Ba₄PtTi₂O₁₀ in Cmce, orthorhombic, holes
functional: HSE06 + spin-orbit coupling
remark: The holes are so heavy that they may hop rather than move in bands, which the calculation assumes
Seebeck coefficient S at T = 900 K and doping concentration 1e+18 cm⁻³: 774 uV/K
Seebeck coefficient S at T = 900 K and doping concentration 1e+19 cm⁻³: 575 uV/K
Seebeck coefficient S at T = 900 K and doping concentration 1e+20 cm⁻³: 376 uV/K
Seebeck coefficient S at T = 900 K and doping concentration 1e+21 cm⁻³: 173 uV/K